Task: estimate the DFT (r2SCAN) result for Pd3Au [I4/mmm].
Answer: distance to the convex hull 0.0 meV atom⁻¹, cohesion energy 3.99 eV per atom, electronic DOS g(E$_F$) 1.16 per eV per atom, band value of the electronic specific heat coefficient 10.96 mJ/(mol K²), density 13.76 g cm⁻³ and heat of formation with spin-orbit effects included -0.065 eV per atom

Q: What does DFT (r2SCAN) give for YCu4Ag [F-43m]?
A: The distance to the convex hull is 0.0 meV atom⁻¹, the cohesion energy is 3.98 eV per atom, the electronic DOS g(E$_F$) is 0.59 per eV per atom, the band value of the electronic specific heat coefficient is 8.34 mJ/(mol K²) and the density is 8.41 g cm⁻³.

Q: What does DFT (r2SCAN) give for SrAu$_6$Ga$_2$ [C2/m]?
A: The distance to the convex hull is 63 meV atom⁻¹, the cohesion energy is 3.46 eV per atom, the electronic DOS g(E$_F$) is 0.30 per eV per atom, the band value of the electronic specific heat coefficient is 6.39 mJ/(mol K²), the density is 12.54 g cm⁻³ and the heat of formation with spin-orbit effects included is -0.350 eV per atom.

Task: estimate the PBEsol+DMFT result for Ni<sub>2</sub>FeMgC [P4/mmm].
Answer: electronic specific-heat coefficient γ 9.000 mJ/(mol K²)

Task: estimate the DFT (r2SCAN) result for SrMgPt [P$\bar{6}$2m].
Answer: distance to the convex hull 29 meV atom⁻¹, cohesion energy 3.83 eV per atom, electronic DOS g(E$_F$) 0.32 per eV per atom, band value of the electronic specific heat coefficient 2.25 mJ/(mol K²), density 7.09 g cm⁻³ and heat of formation with spin-orbit effects included -0.730 eV per atom

Q: What does PBEsol+DMFT give for the Hf$_2$ZrTiN$_2$(010) surface [Amm2] (3.7 Å thick film)?
A: The electronic specific-heat coefficient γ is 17.934 mJ/(mol K²).

Q: What does r2SCAN, harmonic give for YCu4Au8 [I4/mmm]?
A: The upper bound over lower bound of the lowest forbidden phonon frequency range (DFT-r2SCAN, 1 if there is none) is 1.07, the ZPVE (r²SCAN) is 20.2 meV atom⁻¹ and the r²SCAN-calculated S$_{vib}$ at 298 K is 578 J/(mol K).

Task: estimate the PET-MAD, harmonic, at constant volume, on a structure that the potential relaxed and DFT didn't result for Ca$_2$ZrO$_3$ [Pm].
Answer: harmonic phonon heat capacity at 298 K calculated with a machine-learned potential 125.4 J/(mol K)